DFT results

| Formula | Space group | System | Theory | Result |
|---|---|---|---|---|
| CsGaPu2Cl8 | P2/m | - | r²SCAN+rVV10 | magnetization 0.34 T |
| Hf2Co3Ga | P63/mmc | - | r2SCAN meta-GGA | worst-axis ρ0λ 54.7 ×10⁻¹⁶ Ω m² |
| Zn3Ge7P6 | P-4m2 | - | r2SCAN meta-GGA | crystallographic density Dx 4.48 g cm⁻³; ΔE vs. competing phases 37 meV atom⁻¹; cohesive energy per atom 3.42 eV per atom |
| FeC4PH12Br4 | F-43m | - | r²SCAN with spin–orbit coupling | MAE per unit volume -0.0057 MJ/m³; magneto-crystalline anisotropy energy E_MCA -0.012 meV per magnetic atom |
| strontium copper sulfide SrCu2S2 | Pnma | - | r2SCAN meta-GGA | avg. on-site spring constant k of Sr 77 N/m; avg. on-site spring constant k of Cu 55 N/m; avg. on-site spring constant k of S 113 N/m |
| Ca-Pt-Ga compound Ca4PtGa3 | Pmm2 | - | r2SCAN meta-GGA | Fermi-surface rms of the electron group velocity 0.46 ×10⁶ m/s; logarithmic moment ωln of the Eliashberg function 11 meV; root-mean-square phonon energy ħω_2 weighted by electron–phonon coupling 14 meV; λ⟨ω²⟩ 76 meV²; phonon energy at which the cumulative electron-phonon coupling λ(ω) reaches half its total 11 meV; highest phonon energy ħω_max 28 meV |
| C15 TaV2 | Fd-3m | (211) surface | r2SCAN meta-GGA | electron work function 4.03 eV |
| Ca-Y-Mg compound CaY2Mg5 | I4/mmm | - | r2SCAN meta-GGA | Néel temperature TN 68 K; T_ord (mean field) 100 K; Weiss constant θ 93 K; total magnon bandwidth W_mag 222 meV |